First-principles data

Formula; Symmetry; Theory; Result
orthorhombic Ba3ZrTi2O9; Amm2, No. 38; r2SCAN; cell volume (30 atoms) 413.2 Å³
HgAlSI; P3m1; optB88-vdW; "unit cell volume 121.4 Å³; number of formula units Z 1"
TaTiCN; R3m; PBEsol; "unit cell volume (hexagonal axes, Z = 3) 122.8 Å³; volume per atom 10.23 Å³"
rhombohedral Mn2TiRuO6; R3, No. 146; r2SCAN; "volume of the unit cell (hexagonal axes) 317.4 Å³; number of atoms in the cell 30"
rhombohedral LaAuGe2; R-3m, No. 166; PET-OMat-S (machine-learned potential); "conventional cell volume (hexagonal axes) 267.4 Å³; number of formula units Z 3"
triclinic Sn3PtS4Se2Te2; P1, No. 1; HSE06+D3(BJ); unit cell volume (12 atoms) 279.1 Å³
YTa3S6; P6322; HSE06; "volume of the unit cell 396.4 Å³; number of formula units Z 2"
tetragonal MoRhCu2; P4/mmm, No. 123; LDA; conventional cell volume (Z = 1) 50.88 Å³
MoPt2-type VNi2; -; LDA; "cell volume (Z = 2) 63.85 Å³; volume per atom 10.64 Å³"
triclinic NaSr2InI2Br4; P1, No. 1; r2SCAN; volume of the unit cell (Z = 1) 395.1 Å³
CdHgZnS3; P3m1; PBE; unit cell volume (Z = 2) 292.1 Å³
Mg3CdF8; Pm-3m; PET-MAD-S 1.6 (machine-learned potential); volume of the conventional unit cell (12 atoms) 128.8 Å³
hexagonal TaRuCo; P63/mmc, No. 194; PBEsol; "unit cell volume 80.65 Å³; number of formula units Z 2"
monoclinic ordered Na2Al0.5In0.5I3; C2/m, No. 12; PET-OMat-S (machine-learned potential); "cell volume 887.7 Å³; number of atoms in the cell 24"
zinc-blende InSb; -; r2SCAN; "volume of the unit cell 281.8 Å³; number of atoms in the cell 8; volume per atom 35.23 Å³"
V5Ag; Cmmm; r2SCAN+SOC; "unit-cell volume 166.3 Å³; number of atoms in the cell 12"
tetragonal CaTaNi6; P4/mmm, No. 123; MACE-MPA-0 (machine-learned potential); unit cell volume (Z = 1) 106.3 Å³
tetragonal Pt2CuAl3; P4/mmm, No. 123; PBEsol; unit cell volume (6 atoms) 83.44 Å³
cubic Pt2Al; Fm-3m, No. 225; LDA; "conventional cell volume 186.4 Å³; number of formula units Z 4; volume per atom 15.53 Å³"
trigonal CaMgCu2P2; P-3m1, No. 164; MACE-MPA-0 (machine-learned potential); "conventional cell volume (6 atoms) 101.3 Å³; volume per atom 16.89 Å³"
orthorhombic Fe3PtB2; Fmm2, No. 42; HISS; "volume of the conventional unit cell (Z = 4) 248.0 Å³; volume per atom 10.33 Å³"
Ti4PbBi; I4mm; r2SCAN; "unit cell volume 245.5 Å³; number of formula units Z 2; volume per atom 20.46 Å³"
hexagonal K2NaAs; P63/mmc, No. 194; r2SCAN+rVV10; "unit cell volume 253.0 Å³; number of atoms in the cell 8"
tetragonal Cs3CrF5; P4/mmm, No. 123; r2SCAN+U; "volume of the unit cell 193.9 Å³; number of formula units Z 1"